Calculated properties

At the r²SCAN level, Cs2RbIrO6 (Fm-3m) shows a theoretical SOC-corrected minimum direct gap of 0.71 eV. According to rev-vdW-DF2, SrPbF6 (R-3) has an effective mass of electrons of 0.68 m0. At the r²SCAN with HSE06 band edges level, CoSn2 on Si(111) (remark: this method failed its lab check) shows an electron barrier height of 0.64 eV and a hole barrier height of 0.47 eV. According to r²SCAN, Ag2HgSiS4 (Pmn21) has a dominant Raman mode frequency of 260 1/cm, a percentage share of the strongest Raman line in the spectrum's area of 19, a Raman scattering efficiency of the most intense mode of 1300 ×10⁻⁹ per cm per sr, a total Raman scattering efficiency of 6800 ×10⁻⁹ per cm per sr and a Tr(ε∞)/3 of 6.65. According to r²SCAN+rVV10, glassy Se-Ge-S (20 at.% Ge and 9 at.% S, balance Se) (remark: a learned potential made the glass; this method failed its lab check; its conductivities tend to be low) has an Allen-Feldman thermal conductivity at 600 K of 0.134 W/m·K. According to r²SCAN with spin–orbit coupling, n-type carriers in AgAuGa2Te4 (I-4, no. 82) (remark: The undoped crystal's own electrons and holes change the coefficient by 10 μV/K or more up to 10¹⁸ per cm³ at 600 K and up to 10¹⁸ at 900 K, and the second set's often at heavier doping and lower temperature too. Those values hang on the gap, and on giving electrons and holes the same relaxation time. r2SCAN usually makes a gap too narrow. HSE06 gives these bands a gap of 0.58 eV) has a Seebeck coefficient (1e+18 cm⁻³ doping, 900 K) of -108 μV/K and a Seebeck coefficient (1e+19 cm⁻³ doping, 900 K) of -127 μV/K. According to r²SCAN+rVV10, Mg6InBi5 (P-1, no. 2) has a V/N of 27.1 A^3/atom. According to r²SCAN+rVV10, glassy zirconium hafnium lanthanum oxide (Zr0.5Hf0.42La0.08O1.96) (remark: a learned potential made the glass) has a glass-limit thermal conductivity at room temperature from Cahill's formula of 0.95 W/m·K, a Cahill–Pohl κ_min(T → ∞) of 1.1 W/m·K, a longitudinal acoustic velocity of 5.13 km s⁻¹ and a shear wave speed of 2.63 km s⁻¹. At the r²SCAN level, CaGa2O4 (Pna21, no. 33) (for T = 600 K) shows a third-order force as a percentage of the second-order force for classical thermal displacements of 24, a percentage contribution of four-phonon processes to the scattering of heat-carrying phonons of 24 and an off-diagonal contribution to lattice thermal conductivity in percent of 59. According to r²SCAN, Ag2HgSnSTe3 (Cm, no. 8) (remark: without LO-TO splitting) has a highest optical phonon frequency at Γ of 301 1/cm. According to r²SCAN+rVV10, the (101) facet of Tl3BiCl6 (P42/m, no. 84) (terminated by half a plane of Tl, with Cl and Tl beneath, from the bulk band edges) has a valence band maximum below the vacuum level of 6.45 eV. At the r²SCAN+rVV10 level, CsSb2S4 (P-1, no. 2) shows an average atomic basin volume of cesium from Bader analysis of 35.3 Å^3, an average atomic basin volume of antimony from Bader analysis of 23.5 Å^3 and an average atomic basin volume of sulfur from Bader analysis of 28.7 Å^3.